Ca2TiRuO6 in P21/c by r2SCAN -> bulk modulus (K) 191 GPa
LaScIn2 in P4/mmm by r2SCAN -> bulk modulus (K) 57.0 GPa
Th(SeO3)2 in P21/c by r2SCAN -> bulk modulus (K) 36.2 GPa
Er2SiO4Se in Pbcm by r2SCAN -> bulk modulus (K) 124 GPa
Sc6Ni7Al16 in Fm-3m by r2SCAN -> bulk modulus (K) 123 GPa
Y4IrIn3 in P4/mmm by r2SCAN -> bulk modulus (K) 71.1 GPa
chalcopyrite GaAlAs2 in I-42d by r2SCAN -> bulk modulus (K) 74.3 GPa
Tm4Os7Ge6 in Im-3m by r2SCAN -> bulk modulus (K) 187 GPa
Ba3Ga2(HPO3)6 in R-3 by r2SCAN -> bulk modulus (K) 62.2 GPa
Pd3VSe4 in P-43m by r2SCAN+rVV10 -> bulk modulus (K) 35.8 GPa
antiperovskite Mg3AsN in Pm-3m by r2SCAN -> bulk modulus (K) 95.2 GPa
BaRuSi in Cmcm by r2SCAN+rVV10 -> bulk modulus (K) 15.4 GPa
C3H14FInN2O6P2 in P-1 by r2SCAN+rVV10 -> bulk modulus (K) 27.7 GPa
Ti9SnO20 in C2/m by r2SCAN -> bulk modulus (K) 200 GPa
Cu2AuAlS4 in I-42m by r2SCAN -> bulk modulus (K) 86.4 GPa
Lu4Hf3O12 in P-1 by r2SCAN -> bulk modulus (K) 180 GPa